At the r²SCAN level, the W-Co-Ni compound WCo2Ni (space group I4/mmm) (remark: The state that began with all its spins parallel has moments of quite other sizes, and lies 18 meV per spin above this order in r2SCAN, which is far less than in the model. So its spins don't follow the model, and none of these values can be relied on) shows a Néel point of 228 K, a molecular-field ordering temperature of 282 K and a magnon band width of 181 meV.
At the r2SCAN+U level, the manganese vanadium oxide MnVO4 (space group P2_1) shows a ΔE_f of -2.18 eV atom⁻¹.
At the r²SCAN level, Ge hopping between interstitial positions in β-silicon nitride (q=0) shows a barrier to migration in the [0 0 1] direction of 0.07 eV.
At the r2SCAN+rVV10 level, C12H12Cl4CuN2 (space group P-1) shows an average net Bader charge per N atom of -1.37 e, an average net Bader charge per H atom of 0.20 e, an average net Bader charge per Cu atom of 0.96 e, an average net Bader charge per C atom of 0.16 e and an average net Bader charge per Cl atom of -0.65 e.